Simulation summary

According to DFT-r2SCAN, NbMo4 (space group I4/mmm) has a net magnetic moment of 0.00 μB per formula unit.

According to HSE06@PBE, Rb4MoSe4 (space group P-43m, cubic) (remark: another spin order may be lower) has a net magnetic moment of 2.00 μB per formula unit.

At the DFT-r2SCAN level, PdCo (space group R-3m, rhombohedral) (remark: not the ground state) shows a net magnetic moment of 0.00 μB per formula unit.

At the HSEsol level, Tl2TeCl6 (space group Fm-3m, cubic) shows a net magnetic moment of 0.00 μB per formula unit.

At the DFT-r2SCAN level, TaWMnSi6 (space group I4mm, tetragonal) (remark: the magnetic order is undecided) shows a net magnetic moment of 1.34 μB per formula unit.

According to DFT-r2SCAN, LiSbS2 (space group P2/c) has a net magnetic moment of 0.00 μB per formula unit.

According to DFT-HSE06, CsNaMnCl4Br2 (space group I-4m2, tetragonal) (remark: another spin order may be lower) has a net magnetic moment of 3.00 μB per formula unit.

At the DFT-r2SCAN level, Ni2Ga2Si (space group P-3m1, trigonal) shows a net magnetic moment of 0.00 μB per formula unit.

At the r2SCAN+rVV10 level, NbCrP3 (space group P21/m, monoclinic) shows a net magnetic moment of 0.04 μB per formula unit.

According to DFT-PBEsol, ThCr2Si2-type LaCo2P2 (space group I4/mmm, tetragonal) (remark: other calculations of this phase find no net moment) has a net magnetic moment of 0.83 μB per formula unit.

At the DFT-HSE06 level, CrPdP (space group P-62m, hexagonal) shows a net magnetic moment of 3.19 μB per formula unit.

At the DFT-r2SCAN level, LiNbIr8 (space group Cm, monoclinic) shows a net magnetic moment of 0.00 μB per formula unit.

At the r2SCAN+rVV10 level, ScSiTe (space group P4/nmm, tetragonal) shows a net magnetic moment of 0.00 μB per formula unit.

At the r2SCAN+rVV10 level, LiScZn17 (space group R3m, rhombohedral) shows a net magnetic moment of 0.00 μB per formula unit.

At the DFT-PBEsol level, Gd3AlO (space group P-4m2, tetragonal) shows a net magnetic moment of 0.00 μB per formula unit.

According to DFT-r2SCAN, Sc3O4 (space group P21/c, monoclinic) has a net magnetic moment of 0.00 μB per formula unit.

According to r2SCAN+rVV10, ThSe2 (space group Pnma) has a net magnetic moment of 0.00 μB per formula unit.

According to DFT-r2SCAN, KNa5As2 (space group R-3m, rhombohedral) has a net magnetic moment of 0.00 μB per formula unit.

At the DFT-r2SCAN level, strontium tungsten oxide (space group Cmcm, orthorhombic) shows a net magnetic moment of 0.00 μB per formula unit.

At the r2SCAN+rVV10 level, Sr2HfSe4 (space group Pbam, orthorhombic) shows a net magnetic moment of 0.00 μB per formula unit.

According to vdW-DF3-opt2, α-germanium(II) selenide (space group Pnma, orthorhombic) has a net magnetic moment of 0.00 μB per formula unit.

According to DFT-r2SCAN, Fr2Na2IrO4 (space group C2/m, monoclinic) has a net magnetic moment of 0.00 μB per formula unit.

At the DFT-r2SCAN level, Nb8Re (space group I4/mmm, tetragonal) shows a net magnetic moment of 0.00 μB per formula unit.

According to r2SCAN+D4, GeSiF8 (space group P-421m, tetragonal) has a net magnetic moment of 0.00 μB per formula unit.